DFT results

We ran DFT-r2SCAN on La2YbPdPt2Sn3 [Amm2] and found that its plasma frequency ωp is 2.00 eV, its RMS Fermi velocity is 2.02 ×10⁵ m/s, its ρ0λ product is 35.1 ×10⁻¹⁶ Ω m², its lowest plasma frequency ωp is 1.62 eV, its largest intraband plasma frequency is 2.43 eV and its product of bulk resistivity and mean free path (ρ0λ) along the optimal axis is 25.9 ×10⁻¹⁶ Ω m².
We ran DFT-r2SCAN on Ti2Ta8Ir [C2/m] and found that its plasma frequency ωp is 4.13 eV, its RMS Fermi velocity is 3.24 ×10⁵ m/s, its ρ0λ product is 10.2 ×10⁻¹⁶ Ω m², its lowest plasma frequency ωp is 3.73 eV, its largest intraband plasma frequency is 4.71 eV and its product of bulk resistivity and mean free path (ρ0λ) along the optimal axis is 8.27 ×10⁻¹⁶ Ω m².
When AgAuGa [P-6m2] is calculated with DFT-r2SCAN, the plasma frequency ωp is 7.19 eV, the RMS Fermi velocity is 10.3 ×10⁵ m/s, the ρ0λ product is 11.0 ×10⁻¹⁶ Ω m², the lowest plasma frequency ωp is 6.14 eV, the largest intraband plasma frequency is 7.66 eV and the product of bulk resistivity and mean free path (ρ0λ) along the optimal axis is 10.2 ×10⁻¹⁶ Ω m².
When Mg2CoSn2 [P2_1/m] is calculated with DFT-r2SCAN, the plasma frequency ωp is 2.99 eV, the RMS Fermi velocity is 4.10 ×10⁵ m/s, the ρ0λ product is 24.3 ×10⁻¹⁶ Ω m², the lowest plasma frequency ωp is 2.62 eV, the largest intraband plasma frequency is 3.53 eV and the product of bulk resistivity and mean free path (ρ0λ) along the optimal axis is 18.5 ×10⁻¹⁶ Ω m².
We ran DFT-r2SCAN on Ca2ZnSi2 [C2/m] and found that its plasma frequency ωp is 2.17 eV, its RMS Fermi velocity is 3.87 ×10⁵ m/s, its ρ0λ product is 47.3 ×10⁻¹⁶ Ω m², its lowest plasma frequency ωp is 1.25 eV, its largest intraband plasma frequency is 3.17 eV and its product of bulk resistivity and mean free path (ρ0λ) along the optimal axis is 25.1 ×10⁻¹⁶ Ω m².
We ran DFT-r2SCAN on GaSn [Pm-3m] and found that its plasma frequency ωp is 11.45 eV, its RMS Fermi velocity is 15.6 ×10⁵ m/s and its ρ0λ product is 6.04 ×10⁻¹⁶ Ω m².
When BaMgZn2Si2 [P-3m1] is calculated with DFT-r2SCAN, the plasma frequency ωp is 2.35 eV, the RMS Fermi velocity is 5.18 ×10⁵ m/s, the ρ0λ product is 50.4 ×10⁻¹⁶ Ω m², the lowest plasma frequency ωp is 2.13 eV, the largest intraband plasma frequency is 2.46 eV and the product of bulk resistivity and mean free path (ρ0λ) along the optimal axis is 45.2 ×10⁻¹⁶ Ω m².
We ran DFT-r2SCAN on Ba2Mg2Pd [C2/c] and found that its plasma frequency ωp is 2.15 eV, its RMS Fermi velocity is 2.91 ×10⁵ m/s, its ρ0λ product is 33.3 ×10⁻¹⁶ Ω m², its lowest plasma frequency ωp is 1.98 eV, its largest intraband plasma frequency is 2.41 eV and its product of bulk resistivity and mean free path (ρ0λ) along the optimal axis is 28.7 ×10⁻¹⁶ Ω m².
We ran DFT-r2SCAN on YPtAu [I4mm] and found that its plasma frequency ωp is 4.20 eV, its RMS Fermi velocity is 5.77 ×10⁵ m/s, its ρ0λ product is 17.1 ×10⁻¹⁶ Ω m², its lowest plasma frequency ωp is 3.69 eV, its largest intraband plasma frequency is 5.06 eV and its product of bulk resistivity and mean free path (ρ0λ) along the optimal axis is 12.2 ×10⁻¹⁶ Ω m².
We ran DFT-r2SCAN on Mg7Sn5 [C2/m] and found that its plasma frequency ωp is 4.82 eV, its RMS Fermi velocity is 9.12 ×10⁵ m/s, its ρ0λ product is 23.7 ×10⁻¹⁶ Ω m², its lowest plasma frequency ωp is 1.54 eV, its largest intraband plasma frequency is 7.97 eV and its product of bulk resistivity and mean free path (ρ0λ) along the optimal axis is 9.71 ×10⁻¹⁶ Ω m².
When Ti4CuGa [Cmmm] is calculated with DFT-r2SCAN, the plasma frequency ωp is 2.99 eV, the RMS Fermi velocity is 2.54 ×10⁵ m/s, the ρ0λ product is 15.2 ×10⁻¹⁶ Ω m², the lowest plasma frequency ωp is 2.96 eV, the largest intraband plasma frequency is 3.02 eV and the product of bulk resistivity and mean free path (ρ0λ) along the optimal axis is 14.5 ×10⁻¹⁶ Ω m².
We ran DFT-r2SCAN on Zr4IrBi2 [I4/mcm] and found that its plasma frequency ωp is 2.02 eV, its RMS Fermi velocity is 3.11 ×10⁵ m/s, its ρ0λ product is 39.2 ×10⁻¹⁶ Ω m², its lowest plasma frequency ωp is 1.43 eV, its largest intraband plasma frequency is 2.86 eV and its product of bulk resistivity and mean free path (ρ0λ) along the optimal axis is 18.0 ×10⁻¹⁶ Ω m².
We ran DFT-r2SCAN on Mg14AlSn [Amm2] and found that its plasma frequency ωp is 5.64 eV, its RMS Fermi velocity is 8.32 ×10⁵ m/s, its ρ0λ product is 13.6 ×10⁻¹⁶ Ω m², its lowest plasma frequency ωp is 5.60 eV, its largest intraband plasma frequency is 5.66 eV and its product of bulk resistivity and mean free path (ρ0λ) along the optimal axis is 13.3 ×10⁻¹⁶ Ω m².
When HfPd2Bi [P4/mmm] is calculated with DFT-r2SCAN, the plasma frequency ωp is 5.11 eV, the RMS Fermi velocity is 7.51 ×10⁵ m/s, the ρ0λ product is 15.7 ×10⁻¹⁶ Ω m², the lowest plasma frequency ωp is 3.65 eV, the largest intraband plasma frequency is 5.70 eV and the product of bulk resistivity and mean free path (ρ0λ) along the optimal axis is 13.7 ×10⁻¹⁶ Ω m².
We ran DFT-r2SCAN on CsCo2P2 [I4/mmm] and found that its plasma frequency ωp is 3.15 eV, its RMS Fermi velocity is 4.67 ×10⁵ m/s, its ρ0λ product is 24.2 ×10⁻¹⁶ Ω m², its lowest plasma frequency ωp is 1.01 eV, its largest intraband plasma frequency is 3.79 eV and its product of bulk resistivity and mean free path (ρ0λ) along the optimal axis is 16.7 ×10⁻¹⁶ Ω m².
When Sc4ZnGa3 [Pmm2] is calculated with DFT-r2SCAN, the plasma frequency ωp is 3.64 eV, the RMS Fermi velocity is 3.91 ×10⁵ m/s, the ρ0λ product is 15.5 ×10⁻¹⁶ Ω m², the lowest plasma frequency ωp is 2.40 eV, the largest intraband plasma frequency is 4.92 eV and the product of bulk resistivity and mean free path (ρ0λ) along the optimal axis is 9.13 ×10⁻¹⁶ Ω m².